formula	symmetry	theory	result
cubic Lu$_2$Sc$_2$C$_3$	I2$_1$3, no. 199	DFT (r2SCAN)	bulk modulus 97 GPa
TlAgSrF6	P42nm	DFT (r2SCAN)	quadrupole coupling size (Sr) 38.2 MHz; highest NQR line (Sr) 6.35 MHz